formula & space group & method & result \\
\hline
Rb₃Y₂PaS₆ & C2/m & r2SCAN+rVV10 & NN Pa–S separation 2.78 Å; NN Y–S separation 2.78 Å; NN Rb–S separation 3.29 Å \\
C₁₄H₁₄MnN₄O₄ & Iba2 & r2SCAN+rVV10 & NN N–H separation 1.01 Å; NN C–H separation 1.08 Å; NN C–O separation 1.26 Å; NN C–N separation 1.34 Å; shortest C–C bond length 1.38 Å; NN O–N separation 1.38 Å \\